r2SCAN+rVV10 gives BaFeF$_{4}$ (space group Cmc2$_{1}$) a magnetic moment of 0.00 μB/formula unit.

r²SCAN gives elpasolite-type (NH$_{4}$)$_{2}$NaInF$_{6}$ a magnetic moment of 0.00 μB/formula unit.

r²SCAN gives LiIn$_{2}$SbO$_{6}$ (space group P2$_{1}$) a magnetic moment of 0.00 μB/formula unit.

HSEsol gives Ag$_{4}$Zn$_{7}$In$_{4}$AsTe$_{16}$ (space group I$\bar{4}$) a magnetic moment of 0.00 μB/formula unit.

BLYP gives LaNiO3 (space group R-3c) a magnetic moment of 0.31 μB/formula unit.

r²SCAN gives Ag$_{16}$Cu$_{8}$RuO$_{4}$(PO$_{4}$)$_{7}$ (space group P1) (remark: the magnetic order is undecided) a magnetic moment of 1.00 μB/formula unit.

r²SCAN predicts that K$_{2}$Nb$_{4}$O$_{11}$ (space group C2/c) has a magnetic moment of 0.00 μB/formula unit.

r²SCAN gives Co$_{4}$Ni$_{2}$Ir$_{3}$ (space group C2/m) a magnetic moment of 10.43 μB/formula unit.

r²SCAN gives SrMgTe$_{2}$ (space group R$\bar{3}$m) a magnetic moment of 0.00 μB/formula unit.

r²SCAN predicts that Li2Pd5In2 (space group P4/mmm) has a magnetic moment of 0.00 μB/formula unit.

r²SCAN predicts that YCo3Si (space group P4/nmm) has a magnetic moment of 5.66 μB/formula unit.

HSE06 gives K2NiF4-type Sr$_{2}$VO$_{4}$ (remark: other calculations of this phase find no net moment) a magnetic moment of 1.00 μB/formula unit.

r²SCAN gives Au$_{6}$AlS$_{2}$ (space group P2$_{1}$/m) (remark: the magnetic order is undecided) a magnetic moment of 0.12 μB/formula unit.

r²SCAN gives WMo$_{2}$C$_{3}$ (space group P$\bar{6}$2m) a magnetic moment of 0.00 μB/formula unit.

HSEsol predicts that La2YMn4Sn4 (space group Immm) (remark: not the ground state) has a magnetic moment of 17.19 μB/formula unit.

PBE predicts that BaLa$_{3}$Sb$_{2}$ (space group P4/nmm) has a magnetic moment of 0.00 μB/formula unit.

r²SCAN gives GaF$_{2}$ (space group Pnma) a magnetic moment of 0.00 μB/formula unit.

r²SCAN gives Zr$_{3}$Ru (space group Cmcm) a magnetic moment of 0.00 μB/formula unit.

r²SCAN predicts that Co$_{2}$Ge (space group Pnma) has a magnetic moment of 1.71 μB/formula unit.

mBEEF predicts that CrAl$_{3}$ (space group I4/mmm) has a magnetic moment of 0.00 μB/formula unit.

mBEEF predicts that Fe$_{3}$Ge (space group Pm$\bar{3}$m) has a magnetic moment of 7.55 μB/formula unit.

r²SCAN gives SrPdIn$_{4}$ (space group Cmcm) a magnetic moment of 0.00 μB/formula unit.

PBEsol+U predicts that K2AuCoO4 (space group Amm2) (remark: another spin order may be lower) has a magnetic moment of 4.0 μB/formula unit.

r²SCAN predicts that Co$_{4}$PtRh$_{3}$ (space group R3m) (remark: another spin order may be lower) has a magnetic moment of 10.18 μB/formula unit.